DFT results

crystal; space group; theory; result
scandium gallium aluminum nitride ScGa3Al2N6; C222, #21; r2SCAN meta-GGA; "unit-cell volume 277.7 Å³; number of atoms in the cell 24"
L12 FeNi3; Pm-3m; GGA-PBEsol; "unit cell volume 42.43 Å³; number of formula units Z 1; volume per atom 10.61 Å³"
YAl(HF2)3F3; R3, #146; r2SCAN meta-GGA; "unit-cell volume (hexagonal axes, Z = 3) 502.7 Å³; volume per atom 11.97 Å³"
copper vanadium oxide Cu2V4O11; C2/m, #12; HSE06 hybrid DFT; "unit cell volume 613.4 Å³; number of formula units Z 2"
strontium aluminum hydride SrAl2H2; P-3m1, #164; r2SCAN meta-GGA; "cell volume V 84.15 Å³; number of formula units Z 1; volume per atom 16.83 Å³"
AgAu2 intermetallic; Immm, #71; r2SCAN meta-GGA; "cell volume V 104.6 Å³; number of atoms in the cell 6"
Co4Sb2O7; R3m; r2SCAN+U; cell volume (hexagonal axes, 39 atoms) 585.0 Å³
titanium niobium tin antimonide Ti3Nb3SnSb; R3, #146; PET-OMat-S (machine-learned potential); "unit cell volume (hexagonal axes, Z = 3) 441.3 Å³; volume per atom 18.39 Å³"